Mg2VO3 [Immm] by r2SCAN+U+rVV10 => net magnetic moment per formula unit 0.00 μB
CoNiCu2 [Pmmm, no. 47] by DFT-LDA (remark: another spin order may be lower) => net magnetic moment per formula unit 1.94 μB
CePd2Ga3 [P6/mmm, no. 191] by r2SCAN meta-GGA (remark: the magnetic order is undecided) => net magnetic moment per formula unit 0.00 μB
Rb2PdBiAs [Ama2] by r2SCAN meta-GGA => net magnetic moment per formula unit 0.00 μB
CaMnAsBi [I4/mmm, no. 139] by DFT-LDA => net magnetic moment per formula unit 0.00 μB
LiAgCr2O4 [P63/mmc, no. 194] by PBE+U (remark: another spin order may be lower) => net magnetic moment per formula unit 6.0 μB
Ti2FeNi9 [P4/mmm, no. 123] by DFT-LDA => net magnetic moment per formula unit 4.55 μB
Ni5Pd [P-3m1, no. 164] by DFT (PBE) (remark: another spin order may be lower) => net magnetic moment per formula unit 3.53 μB